Task: estimate the DFT (r2SCAN) result for MnGa2Se2S2 (C2).
Answer: K0 42 GPa

Q: What does SevenNet-l3i5 (machine-learned potential) give for monoclinic MnRh₂Se₄ (C2/m, No. 12)?
A: The K0 is 37 GPa.